SrYGa in P4/nmm / GGA-PBEsol / bulk modulus B 34 GPa
Ca2GaSnN in P21/m / r2SCAN meta-GGA / bulk modulus B 53 GPa